DFT results

YGa4N5 (R3m) by r2SCAN => cell volume V (hexagonal axes) 365.7 Å³, number of atoms in the cell 30
monoclinic TaTi6FeO16 (C2/m, no. 12) by r2SCAN+U => cell volume V (48 atoms) 510.2 Å³
Cd2SnGeAs4 (I-42m) by r2SCAN => cell volume V 428.7 Å³, number of formula units Z 2
rhombohedral GeSe (R3m) by rev-vdW-DF2 => cell volume V (hexagonal axes) 138.6 Å³, number of formula units Z 3
monoclinic Bi2Y4S9 (C2/m, no. 12) by HSE06+D3 => cell volume V 732.9 Å³, number of formula units Z 2
HfSTe (P2/m) by r2SCAN+D3(BJ) => cell volume V (Z = 2) 159.4 Å³
Rb2GeSnIBr5 (Pmmm) by PBEsol => cell volume V 361.3 Å³, number of formula units Z 1, volume per atom 36.13 Å³
B1 NbC by PBE => cell volume V 89.68 Å³, number of formula units Z 4
monoclinic Al4In2P3As3 (Cm, no. 8) by WC => cell volume V 567.1 Å³, number of formula units Z 2
α-MoO3 (Pnma, no. 62) by PBE (remark: it relaxed far from the starting structure) => cell volume V (16 atoms) 243.5 Å³, volume per atom 15.22 Å³
hexagonal AlCo6Rh (P-6m2, no. 187) by PET-OMat-S (machine-learned potential) => cell volume V (8 atoms) 91.74 Å³
GaAlSb2 (Cm) by PET-OMAD-S (machine-learned potential) => cell volume V 922.4 Å³, number of formula units Z 8
monoclinic Ga3NiHf2 (Cm, no. 8) by r2SCAN => cell volume V 193.1 Å³, number of atoms in the cell 12, volume per atom 16.09 Å³
hexagonal MoW2Te2Se4 (P-6m2, no. 187) by r2SCAN+rVV10 => cell volume V 205.9 Å³, number of formula units Z 1
Ta2TiSnS8 (P-1) by rev-vdW-DF2 => cell volume V 250.6 Å³, number of atoms in the cell 12, volume per atom 20.89 Å³
cubic Ti3Sr4GeO12 (Im-3m, no. 229) by r2SCAN => cell volume V (Z = 2) 467.2 Å³, volume per atom 11.68 Å³